At the optB88-vdW level, Pt2GeSi in P21/m shows a volume of the unit cell of 132.8 Å³ and a number of atoms in the cell of 8.
At the LDA level, LiNi3Si in R3m, No. 160 shows a volume of the unit cell (hexagonal axes, Z = 6) of 298.8 Å³ and a volume per atom of 9.960 Å³.
According to LDA, C14H18Br2I2N2 in P-1, No. 2 has a volume of the unit cell of 426.1 Å³ and a number of atoms in the cell of 38.
According to r²SCAN, Ti5Si2Te2 in Cmce, No. 64 has a volume of the unit cell of 635.0 Å³ and a number of atoms in the cell of 36.
According to rigid-ion Morse (force field), titania in Fd-3m, No. 227 has a volume of the unit cell of 558.6 Å³, a number of formula units Z of 8 and a volume per atom of 23.28 Å³.
According to r2SCAN+U, RbMnHfF7 in Cm has a volume of the unit cell (Z = 4) of 595.2 Å³.
At the GGA-PBEsol level, LuSb2O4Cl in P4/mmm, No. 123 shows a volume of the unit cell (Z = 1) of 119.8 Å³.
At the HISS level, Sr2VWO6 in Fm-3m, No. 225 (remark: not the ground state; doubtful: the cell isn't fully relaxed) shows a volume of the unit cell (40 atoms) of 486.7 Å³.